Calculated properties

LiMg2Hf2TaN6 (Fddd), (102) surface / DFT (PBEsol) / surface energy γ 1.57 J/m^2
(111) Zn16Be16OTe31 surface (Imm2, #44) / r2SCAN meta-GGA / surface energy γ 0.32 J/m^2
KNbO2(SeO4)·H2O (P21/c), (100) surface / r2SCAN meta-GGA / surface energy γ 0.29 J/m^2
SmNi4Si (Cmmm), (130) surface, no spin / r2SCAN meta-GGA / surface energy γ 1.99 J/m^2
(010) Y3Ir2PdIn2Sn surface (Amm2, #38), half a layer of YPdSn termination above In / r2SCAN meta-GGA / surface energy γ 1.35 J/m^2
Ba16PrAg8Sc7O32 (I4/mmm), (110) surface / r2SCAN meta-GGA (remark: may be polar) / surface energy γ 1.21 J/m^2
(211) Pt3Ge2 surface (Pnma, #62) / r2SCAN meta-GGA / surface energy γ 0.89 J/m^2
NbIr (P4/mmm), (001) surface, ending in half a plane of Ir over Nb / r2SCAN meta-GGA / surface energy γ 3.00 J/m^2
ThCo5 (P6/mmm), (11-20) surface / r2SCAN meta-GGA / surface energy γ 1.73 J/m^2
(110) V3Te surface (Pm-3n, #223) / r2SCAN meta-GGA / surface energy γ 1.73 J/m^2
(010) Ag2PdSnF8 surface (P-1, #2), Ag termination above F / r2SCAN meta-GGA / surface energy γ 0.28 J/m^2
KNaLaNbO5 (P4/nmm), (100) surface, 11.5 Å film / DFT (PBEsol) / surface energy γ 0.81 J/m^2
(10-11) Ga2Al3 surface (R-3m, #166), film thickness 5.0 Å / r2SCAN meta-GGA / surface energy γ 0.64 J/m^2
(110) zinc blende CdSe surface (F-43m, #216) / r2SCAN+rVV10 / surface energy γ 0.48 J/m^2
(001) RuGa2 surface (Fddd, #70), film thickness 10.8 Å / r2SCAN+D3(BJ)-ATM / surface energy γ 2.02 J/m^2
NF3 (P63), (21-31) surface / r2SCAN+rVV10 / surface energy γ 0.09 J/m^2
(11-20) ZnO surface (R3m, #160), film thickness 6.4 Å / r2SCAN+D3(BJ)-ATM / surface energy γ 1.28 J/m^2
(112) RuTaO4 surface (I41md, #109) / r2SCAN meta-GGA / surface energy γ 1.60 J/m^2
(100) Cu2IrO5 surface (C2/c, #15), O termination above Cu / r2SCAN meta-GGA / surface energy γ 0.76 J/m^2
(100) Fr2SnI4 surface (I4/mmm, #139), film thickness 15.3 Å / MS0 (remark: doubtful: it includes the strain energy of another functional's geometry) / surface energy γ 0.06 J/m^2
(011) Au3AsSe4 surface (Pmn21, #31) / r2SCAN meta-GGA / surface energy γ 0.09 J/m^2
(0001) CaAl2O(BO3)2 surface (R-3c, #167), half a layer of Ca termination above O3B / r2SCAN meta-GGA / surface energy γ 1.02 J/m^2
(210) Rb4PaO5 surface (I4, #79) / r2SCAN meta-GGA / surface energy γ 0.35 J/m^2
(110) NiIr3 surface (Pm-3m, #221) / r2SCAN meta-GGA / surface energy γ 2.60 J/m^2
(102) SrLaAlGeO6 surface (P42/mmc, #131) / r2SCAN meta-GGA (remark: may be polar) / surface energy γ 2.27 J/m^2
(112) TaNb12Al3 surface (Pmmm, #47) / r2SCAN meta-GGA / surface energy γ 2.39 J/m^2
(001) MgTi4O8 surface (F-43m, #216), film thickness 4.2 Å / DFT-LDA (remark: doubtful: it includes the strain energy of another functional's geometry) / surface energy γ 0.90 J/m^2
PdSe2 (C2/c), (31-1) surface / r2SCAN meta-GGA / surface energy γ 0.61 J/m^2
(110) AgBSe2 surface (I-42d, #122), film thickness 4.0 Å / vdW-DF-C09 (remark: doubtful: it includes the strain energy of another functional's geometry) / surface energy γ 0.38 J/m^2